Simulation summary

Calculations on Sr2AgAuO4 (C2/m) (at 300 K) with r²SCAN yield an a-axis κ_ph within one 100 nm crystallite of 5.5 W/(m K), a phonon thermal conductivity in the b direction inside one 100 nm grain of 3.5 W/(m K) and a single-grain lattice thermal conductivity κ_l (c axis, 100 nm grain) of 3.5 W/(m K).
Calculations on Li₂SrNpBr₈ (P1̄) with r²SCAN+U yield a main component V_zz of the EFG tensor at Li of 0.077 ×10²¹ V/m², a Li-site field-gradient asymmetry parameter of 0.40, a magnitude of the Li quadrupole coupling constant of 0.074 MHz, a maximum lithium nuclear quadrupole resonance (NQR) frequency of 0.038 MHz, a main component V_zz of the EFG tensor at Sr of 4.75 ×10²¹ V/m² and a Sr-site field-gradient asymmetry parameter of 0.86.
Calculations on Cu3SeAt (Cm) with r²SCAN+rVV10 yield a Cu 3d PDOS per atom integrated over occupied states of 9.8, a mean energy of the filled copper 3d states measured from the valence band edge of -2.89 eV, a Se 4p PDOS per atom integrated over occupied states of 4.8, a mean energy of the filled selenium 4p states measured from the valence band edge of -4.51 eV, an At 6p PDOS per atom integrated over occupied states of 5.3 and a mean energy of the filled astatine 6p states measured from the valence band edge of -3.41 eV.
Calculations on hole-type charge carriers in Sr₃Al₂N₄ (Pnna) with HSE06 + spin-orbit coupling yield a max. power factor/τ (T = 300 K) of 12 ×10¹⁰ W/(m K² s), a max. power factor/τ (T = 600 K) of 15 ×10¹⁰ W/(m K² s) and a max. power factor/τ (T = 900 K) of 15 ×10¹⁰ W/(m K² s).
With r²SCAN with HSE06 band edges, we obtain for interstitial manganese in zincblende GeSi (Δμ at the growth limit of lowest defect ΔH_f) a defect formation energy with E_F halfway between the VBM and CBM of 2.50 eV.
With r²SCAN, we obtain for BaSrLaBiO₆ (Pc) an electron band mass of 1.00 m0.
Calculations on Ga₃AlAs₄ (P3m1) with LDA yield an E_f of -0.36 eV atom⁻¹.
Calculations on Mg₂HfZrN₄ (P2/m) (600 K) with r²SCAN yield a frequency at 50% cumulative lattice thermal conductivity for 100 nm grains of 130 cm^-1 and a frequency at 90% cumulative lattice thermal conductivity for 100 nm grains of 418 cm^-1.
Calculations on LiAc₄AgO₈ (Cmmm) with HSE06 yield a theoretical E_g of 1.78 eV.
Calculations on Ge₅TeSe₄ (Cm) with r²SCAN+rVV10 yield an E_f of -0.15 eV atom⁻¹.
Calculations on Ti₈Nb₂Rh (C2/m) with r²SCAN yield a d_NN(Ti–Rh) of 2.56 Å, a distance between nearest titanium atoms of 2.66 Å and a d_NN(Ti–Nb) of 2.77 Å.
Calculations on lithium hexafluorophosphate (Fm3̄m) with PBEsol yield a lowest zone-centre optic mode frequency (negative when imaginary) of -54.26 cm^-1, an average electronic part of the relative permittivity of 1.834, a long-wavelength index of refraction (isotropic average) of 1.354 and a Δn (n_e − n_o) of 0.000.
Calculations on SmCoGa₄ (Cmcm) with r²SCAN yield a bulk modulus K of 96 GPa.
Calculations on an yttrium atom occupying a barium lattice site in BaAu₂O₄ (I4₁/a) with r²SCAN with HSE06 band edges (remark: further charges may be stable) yield a N_unpaired (q = +1) of 0.00 and a N_unpaired (q = 0) of 1.
Calculations on the cubic PbS(100)/tetragonal CdSnP₂(100) heterojunction with r²SCAN+rVV10 with HSE06 band edges yield a valence band offset E_v(PbS) − E_v(CdSnP₂) of 1.27 eV.
With r²SCAN, we obtain for the Zn₁₇CoW₁₈N₃₆ (101̄1) surface (P3̄m1) (remark: perhaps lowered by a distortion) an E_surf of 2.28 J/m^2.
Calculations on a molybdenum atom occupying a gold lattice site in beta-Ti₃Au (Pm3̄n) (x_Mo = 25%) with SCAN yield a density of states within about 0.4 eV of the Fermi energy of 1.199 states/eV per atom.
With r²SCAN, we obtain for Zr₃PtN (Cmcm) an elastic constant C44 of 73.8 GPa, an elastic constant C55 of 102 GPa and an elastic constant C66 of 91.7 GPa.
Calculations on Ti₂V₅Mo₄ (C2/m) with r²SCAN yield a wavelength of the reflectance dip of 390 nm and a reflectivity at the bottom of the spectral dip of 54 %.
Calculations on Ca₄Te₂SeS (P2/m) with HSE06 + spin-orbit coupling yield a thermoelectric power of the undoped crystal along its lowest-resistivity direction at 900 K of -108 uV/K, an intrinsic Seebeck coefficient along the second most conductive axis at 900 K of -146 uV/K and a thermopower S at 900 K (undoped, direction of third-highest electrical conductivity) of -761 uV/K.
With r²SCAN with the coupling to phonons, we obtain for Sc2MgO (R-3m) an electronic specific heat coefficient γ calculated with r2SCAN of 9.11 mJ/(mol K²).
Calculations on Ti₄P₅ (I4/m) with HSE06 yield a lowest zone-centre optic mode frequency (negative when imaginary) of 148.8 cm^-1.
With r²SCAN+rVV10 with HSE06 band edges, we obtain for an iodine atom occupying a tellurium lattice site in digallium pentatelluride (Cmc2₁) (Wyckoff position 4a at (0, 0.14, 0.57), chemical potentials most favourable to the defect) a defect formation energy with E_F halfway between the VBM and CBM of 1.10 eV.
With HSE06, we obtain for Cs₂Na₂HgAs₂ (R3̄m) a theoretical smallest valence-to-conduction band gap at the same k-point of 1.286 eV.